Computed values

Task: estimate the r2SCAN meta-GGA result for monoclinic Ag2Ni2AsO6 (space group C2/m).
Answer: formation enthalpy -0.96 eV atom⁻¹

Task: estimate the RPA@r2SCAN result for orthorhombic Mg2OS (space group Pmmn).
Answer: formation enthalpy -2.38 eV atom⁻¹

Q: What does HSE06 hybrid DFT give for hexagonal YTi2Al6 (space group P6/mmm)?
A: The formation enthalpy is -0.33 eV atom⁻¹.

Q: What does r2SCAN meta-GGA give for orthorhombic NiPd5Au6 (space group Immm)?
A: The formation enthalpy is -0.06 eV atom⁻¹.

Task: estimate the r2SCAN meta-GGA result for tetragonal TaMo4C (space group P4/nmm).
Answer: formation enthalpy -0.23 eV atom⁻¹

Q: What does r2SCAN meta-GGA give for cubic Laves phase NaAu2?
A: The formation enthalpy is -0.39 eV atom⁻¹.

Q: What does MS-B86bl give for orthorhombic Al2Ga2PAs3 (space group Pmm2)?
A: The formation enthalpy is -0.46 eV atom⁻¹.

Task: estimate the r2SCAN meta-GGA result for HfMnRuPt (space group F-43m).
Answer: formation enthalpy -0.73 eV atom⁻¹